Calculated properties

According to r2SCAN+rVV10, DyB3O6 (space group C2) has a unit cell volume (Z = 2) of 220.2 Å³.